First-principles data

crystal & symmetry & method & bulk modulus [GPa] & experimental value \\
\hline
LiIr2Si & Fm-3m & DFT (PBEsol) & 253 & - \\
TiVAl2 & I4/mmm, No. 139 & DFT (r2SCAN) & 115 & - \\
SrNi3Ga2 & P6/mmm, No. 191 & DFT (r2SCAN) & 111 & - \\
InRuO4 & P2/c & DFT (r2SCAN) & 188 & - \\
CrVO4-type VPO4 & Cmcm & r²SCAN+U & 119 & - \\
Ba5Pd4Cu4 & R-3m, No. 166 & r²SCAN+rVV10 & 34 & - \\
FeNi9Pt2 & P4/mmm, No. 123 & DFT (r2SCAN) & 220 & - \\
Zn(NO3)2 & Pa-3 & DFT (r2SCAN) & 50 & - \\
BaCuO2 & R-3m, No. 166 & DFT (r2SCAN) & 52 & BaCuO2 (Im-3m): bulk modulus = 114 GPa \\
K3In2GaO6 & C2/m & DFT (PBEsol) & 103 & - \\
Zr2Pd4ZnAl & P-3m1 & DFT (PBEsol) & 160 & - \\
BaYScZrO6 & R3, No. 146 & DFT (r2SCAN) & 147 & - \\
Rb3ZrS3 & C2/m, No. 12 & r²SCAN+rVV10 & 23 & - \\
K3RbSr4Bi4 & I4mm, No. 107 & MACE-MPA-0 (machine-learned potential) & 13 & - \\
Ta4Au2CN & P-3m1, No. 164 & DFT (r2SCAN) & 236 & - \\
Nb2RuB2 & P4/mbm, No. 127 & DFT (r2SCAN) & 283 & - \\
LiSr3AuO6 & R-3c, No. 167 & DFT (r2SCAN) & 102 & - \\
Ti3SnO8 & Immm, No. 71 & DFT (r2SCAN) & 228 & - \\
AgCu2Sn4 & C2/m & PET-OMat-S (machine-learned potential) & 58 & - \\
MnRu3Al4 & I4/mmm, No. 139 & DFT (r2SCAN) & 186 & - \\
BaSrBiI & R3m, No. 160 & optB88-vdW & 22 & - \\
CaPO3F·2H2O & P-1, No. 2 & r²SCAN+rVV10 & 46 & - \\
Ca3Ga3Si2SbO14 & P321 & SevenNet-l3i5 (machine-learned potential) & 101 & - \\
TiCoGa5 & P4/mmm, No. 123 & DFT (r2SCAN) & 122 & - \\